DFT results

* YPdAs (#189): r2SCAN, harmonic upper-to-lower edge frequency ratio of the lowest phonon band gap (r2SCAN, 1 if no gap) 1, ZPVE (r²SCAN) 24.9 meV atom⁻¹, r2SCAN phonon entropy Sph(298 K) 115.5 J/(mol K)
* YPt2Be2C (#139): r2SCAN, harmonic upper-to-lower edge frequency ratio of the lowest phonon band gap (r2SCAN, 1 if no gap) 1.13, ZPVE (r²SCAN) 58.8 meV atom⁻¹, r2SCAN phonon entropy Sph(298 K) 157.8 J/(mol K)
* Li3Cu2SbO6 (C2/c): harmonic phonons (r2SCAN, with PBEsol's Born charges) upper-to-lower edge frequency ratio of the lowest phonon band gap (r2SCAN, 1 if no gap) 1, ZPVE (r²SCAN) 65.6 meV atom⁻¹, r2SCAN phonon entropy Sph(298 K) 221 J/(mol K), harmonic heat capacity CV at 298 K (r2SCAN) 232 J/(mol K)
* RhH2 (Fm-3m), at: L: r2SCAN, harmonic upper-to-lower edge frequency ratio of the lowest phonon band gap (r2SCAN, 1 if no gap) 1.7, ZPVE (r²SCAN) 110.3 meV atom⁻¹, r2SCAN phonon entropy Sph(298 K) 45.6 J/(mol K), harmonic heat capacity CV at 298 K (r2SCAN) 40.8 J/(mol K), DFT-r2SCAN frequency ω_min of the softest mode at the high-symmetry point L (imaginary values written as negative) 92 cm^-1
* Lu2InH2 (#139), element: In: r2SCAN, harmonic upper-to-lower edge frequency ratio of the lowest phonon band gap (r2SCAN, 1 if no gap) 6.22, ZPVE (r²SCAN) 90.9 meV atom⁻¹, r2SCAN phonon entropy Sph(298 K) 134.0 J/(mol K), average vibrational frequency of In (r2SCAN) 112 cm^-1, average force constant of the In atoms from the r2SCAN meta-GGA 92 N/m, RMS displacement of In along one axis at 0 K (r2SCAN) 0.0386 angstrom
* Li2BeCl4 (#121): r2SCAN, harmonic upper-to-lower edge frequency ratio of the lowest phonon band gap (r2SCAN, 1 if no gap) 1.19, ZPVE (r²SCAN) 47.2 meV atom⁻¹, r2SCAN phonon entropy Sph(298 K) 196.7 J/(mol K)
* LiPdH (#123), element: H: r2SCAN, harmonic upper-to-lower edge frequency ratio of the lowest phonon band gap (r2SCAN, 1 if no gap) 1.08, ZPVE (r²SCAN) 70.5 meV atom⁻¹, r2SCAN phonon entropy Sph(298 K) 63.3 J/(mol K), average vibrational frequency of H (r2SCAN) 691 cm^-1, average force constant of the H atoms from the r2SCAN meta-GGA 31 N/m, RMS displacement of H along one axis at 0 K (r2SCAN) 0.1648 angstrom
* Rb3BaSbTe (#187), element: Ba: r2SCAN+rVV10, harmonic upper-to-lower edge frequency ratio of the lowest phonon band gap (r2SCAN, 1 if no gap) 1, ZPVE (r²SCAN) 13.0 meV atom⁻¹, r2SCAN phonon entropy Sph(298 K) 325.8 J/(mol K), average vibrational frequency of Ba (r2SCAN) 69 cm^-1, average force constant of the Ba atoms from the r2SCAN meta-GGA 48 N/m, RMS displacement of Ba along one axis at 0 K (r2SCAN) 0.0499 angstrom
* NaSr3SbO6 (#167), element: Sb: r2SCAN, harmonic upper-to-lower edge frequency ratio of the lowest phonon band gap (r2SCAN, 1 if no gap) 1.04, ZPVE (r²SCAN) 54.7 meV atom⁻¹, r2SCAN phonon entropy Sph(298 K) 252 J/(mol K), average vibrational frequency of Sb (r2SCAN) 244 cm^-1, average force constant of the Sb atoms from the r2SCAN meta-GGA 591 N/m, RMS displacement of Sb along one axis at 0 K (r2SCAN) 0.0288 angstrom
* LiMgIn2 (#139): r2SCAN, harmonic upper-to-lower edge frequency ratio of the lowest phonon band gap (r2SCAN, 1 if no gap) 1.2, ZPVE (r²SCAN) 27.8 meV atom⁻¹, r2SCAN phonon entropy Sph(298 K) 150.8 J/(mol K)
* CsCu2S2 (#139), element: Cu: r2SCAN, harmonic upper-to-lower edge frequency ratio of the lowest phonon band gap (r2SCAN, 1 if no gap) 1.7, ZPVE (r²SCAN) 27.7 meV atom⁻¹, r2SCAN phonon entropy Sph(298 K) 190.5 J/(mol K), average vibrational frequency of Cu (r2SCAN) 115 cm^-1, average force constant of the Cu atoms from the r2SCAN meta-GGA 60 N/m, RMS displacement of Cu along one axis at 0 K (r2SCAN) 0.0522 angstrom
* ThRhSb (F-43m): r2SCAN, harmonic upper-to-lower edge frequency ratio of the lowest phonon band gap (r2SCAN, 1 if no gap) 1, maximum phonon frequency (r2SCAN) 164 cm^-1, lowest zone-center optical phonon frequency from r2SCAN (imaginary modes shown as negative) 116 cm^-1, harmonic heat capacity CV at 298 K (r2SCAN) 72.9 J/(mol K), average vibrational frequency of Sb (r2SCAN) 127 cm^-1, RMS displacement of Sb along one axis at 298 K (r2SCAN) 0.076 angstrom